DFT results

In3 Se1 Te2 (No. 139) by r2SCAN+rVV10 -> imaginary part of the dielectric constant due to interband transitions at 3 eV 19, imaginary part of the dielectric constant due to interband transitions at 5 eV 7.2
Y3Ni3Al8 (C2/m) by r2SCAN -> imaginary part of the dielectric constant due to interband transitions at 0.5 eV 63, imaginary part of the dielectric constant due to interband transitions at 0.75 eV 47, imaginary part of the dielectric constant due to interband transitions at 1 eV 37, imaginary part of the dielectric constant due to interband transitions at 1.25 eV 33, imaginary part of the dielectric constant due to interband transitions at 1.5 eV 30, imaginary part of the dielectric constant due to interband transitions at 2 eV 20
Nd1 Pd3 S4 (No. 223) by r2SCAN -> imaginary part of the dielectric constant due to interband transitions at 0.5 eV 23, imaginary part of the dielectric constant due to interband transitions at 0.75 eV 7.0, imaginary part of the dielectric constant due to interband transitions at 1 eV 2.7, imaginary part of the dielectric constant due to interband transitions at 1.25 eV 5.6, imaginary part of the dielectric constant due to interband transitions at 1.5 eV 6.3, imaginary part of the dielectric constant due to interband transitions at 2 eV 15
S1 Se1 Te1 Zr1 (No. 11) by r2SCAN+rVV10 -> imaginary part of the dielectric constant due to interband transitions at 0.5 eV 0.74, imaginary part of the dielectric constant due to interband transitions at 0.75 eV 2.7, imaginary part of the dielectric constant due to interband transitions at 1 eV 5.9, imaginary part of the dielectric constant due to interband transitions at 1.25 eV 9.5, imaginary part of the dielectric constant due to interband transitions at 1.5 eV 16, imaginary part of the dielectric constant due to interband transitions at 2 eV 11